| Formula | Symmetry | System | Functional | Result |
|---|---|---|---|---|
| (0 0 1) Rb₂CoF₄ surface | I4/mmm, #139 | outermost layer RbF, subsurface CoF₂ | r2SCAN+U | sphere-integrated magnetic moment of the topmost cobalt atoms 2.62 μB |
| (1 1 0) Rb₂MnCl₄ surface | I4/mmm, #139 | outermost layer a half-occupied layer of Cl, subsurface Rb₂MnCl₂ | r2SCAN+U+rVV10 | sphere-integrated magnetic moment of the topmost manganese atoms 4.36 μB |